First-principles data

| formula | symmetry | system | method | remark | E_form [eV] |
|---|---|---|---|---|---|
| Zr₃CuAl₃Ge₂ | P-62m, #189 | neutral antisite Al on the Ge sublattice, 27-atom host supercell, chemical potentials taken from the elemental phases | LDA | doubtful: it includes the strain energy of another functional's geometry | 0.66 |
| Ge₃Si₂C₃ | Fmm2, #42 | neutral antisite C on the Ge sublattice (next to 2 Ge and 2 Si), 40-atom host supercell, chemical potentials taken from the elemental phases | r2SCAN | - | -1.21 |